Computed values

Task: estimate the TM result for WMo2CrC4 (Cm) (remark: doubtful: it includes the strain energy of another functional's geometry).
Answer: configurational energy relative to the ordered Pmm2 structure containing 44% unlike pairs 3.010 meV per atom